{"compound": "AgKCsBr3", "space_group": "P21/m, #11", "method": "r²SCAN+rVV10", "calculated band gap [eV]": 3.03}
{"compound": "CrScNa2F8", "space_group": "Cmmm, #65", "method": "r²SCAN+U", "net moment [μB per atom]": 0.25}
{"compound": "CuLa2LiO2S2", "space_group": "P-4m2, #115", "system": "biaxially strained by +1.6% in the (100) plane, cell otherwise fixed", "method": "GW (G0W0 from HSE06)", "calculated band gap [eV]": 3.44}
{"compound": "W2Gd2O9", "space_group": "P21/c, #14", "method": "r²SCAN", "volume [Å³ per atom]": 12.4}